tetragonal ZnIr4Sr2Sb3 (No. 115) / r2SCAN / width of the hyperbolic region 0.00 eV / avg. Im ε_inter for λ from 800 to 2500 nm 32
non-crystalline La2O3–Ta2O5–ZrO2 (72.2 mol% La2O3, 13 mol% Ta2O5, 14.8 mol% ZrO2) / r2SCAN+rVV10 (remark: a learned potential made the glass) / Cahill minimum lattice thermal conductivity at room temperature 0.73 W/m·K / glass-limit thermal conductivity from Cahill's formula for T ≫ ΘD 0.78 W/m·K / longitudinal acoustic (LA) sound velocity vLA 4.51 km s⁻¹ / transverse sound velocity 2.24 km s⁻¹
Heusler AlMnPd2 (No. 225) / r2SCAN / fractional change in magnetic moment per fractional change in volume 0.28 / bulk modulus B 154 GPa
CaMg4Te5 (I-4) / r2SCAN+rVV10 / elastic shear modulus 10 GPa / Young's modulus (Y) 27 GPa